First-principles data

r²SCAN gives Mn2Co2GeSi (Pmc21, orthorhombic) a total magnetization of 8.0 μB per formula unit. r²SCAN+rVV10 gives RbNa2P (Pmmn, orthorhombic) a total spin moment per formula unit of 0.00 μB. r²SCAN+rVV10 gives Hg4Te3Se (I-42m, tetragonal) a magnetic moment of 0.00 μB per formula unit. r²SCAN predicts that Hf5CuSn3 (P63/mcm, hexagonal) has a net moment per formula unit of 0.00 μB. r²SCAN predicts that MgZnTh2N4 (Pmma, orthorhombic) has a net moment of 0.00 μB/formula unit. r²SCAN+D4 gives BiXeF7 (P1, triclinic) a magnetic moment of 0.00 μB per formula unit. LDA predicts that MnRu2PtNi4 (P4/mmm, tetragonal) (remark: another spin order may be lower) has a magnetic moment of 1.45 μB per formula unit. r²SCAN gives NaCaIrH6 (F-43m, cubic) a total magnetic moment per formula unit of 0.00 μB. r²SCAN+rVV10 gives K2BrClF2 (I4mm, tetragonal) a total spin moment of 0.00 μB/formula unit. r²SCAN gives Li3Pd2H3 (I4/mmm, tetragonal) a total magnetization of 0.00 μB per formula unit. LDA gives LiCrS2 (P-3m1, trigonal) (remark: other calculations of this phase find no net moment) a net moment of 2.99 μB/formula unit. r²SCAN gives beryllium silicon nitride (BeSiN2) (P-42c, tetragonal) a magnetic moment of 0.00 μB per formula unit. PBEsol gives FeCoPt (Imm2, orthorhombic) a magnetic moment of 4.78 μB per formula unit. r²SCAN+rVV10 predicts that SiSb4 (P-3m1) has a net magnetic moment of 0.00 μB/formula unit. PBE gives FeNi (R-3m, rhombohedral) a total spin moment of 3.08 μB/formula unit. r²SCAN predicts that aluminum tetraoxycarbide (Al4CO4) (Cm, monoclinic) has a net magnetic moment of 0.00 μB/formula unit.